Calculated properties

Calculations on Mn2Fe4Ge2C in Fmmm with r2SCAN yield a distance to the convex hull of 135 meV atom⁻¹, a crystal binding energy relative to isolated atoms of 4.47 eV atom⁻¹, an electronic DOS g(E_F) of 0.40 per eV per atom, a band value of the electronic specific heat coefficient of 8.46 mJ/(mol K²) and a density of 7.48 g cm⁻³. With r2SCAN, we obtain for VPd6Sb in P4/mmm a distance to the convex hull of 27 meV atom⁻¹, a crystal binding energy relative to isolated atoms of 4.30 eV atom⁻¹, an electronic DOS g(E_F) of 0.57 per eV per atom, a band value of the electronic specific heat coefficient of 10.72 mJ/(mol K²), a density of 10.92 g cm⁻³ and a formation energy per atom including spin-orbit coupling of -0.321 eV atom⁻¹.